{"compound": "CsHoCoSe3", "space_group": "Cmcm", "method": "r2SCAN+rVV10", "root-mean-square displacement of Cs along one axis at 298 K [angstrom]": 0.147, "root-mean-square displacement of Ho along one axis at 298 K [angstrom]": 0.102, "root-mean-square displacement of Co along one axis at 298 K [angstrom]": 0.110, "root-mean-square displacement of Se along one axis at 298 K [angstrom]": 0.106}
{"compound": "TiMo", "space_group": "Cmmm, No. 65", "method": "DFT (r2SCAN)", "ρ × λ (worst axis) [×10⁻¹⁶ Ω m²]": 6.00}
{"compound": "HfZr₂TaN", "space_group": "P4/mmm, No. 123", "method": "DFT (r2SCAN)", "closest Hf–N contact distance [angstrom]": 2.20, "closest Zr–N contact distance [angstrom]": 2.26, "closest Zr–Ta contact distance [angstrom]": 3.15}
{"compound": "Mn₃Pd₂", "space_group": "Immm, No. 71", "system": "double counting: fixed, kelvin: 600", "method": "r2SCAN+DMFT at 600 K with a fixed double counting, paramagnetic", "DMFT-calculated electronic gap of the paramagnet [eV]": 0.0, "max. long-lived local moment m_z (DMFT, PM phase) [Bohr magnetons]": 3.79, "largest single-axis instantaneous local moment from dynamical mean-field theory [Bohr magnetons]": 3.90}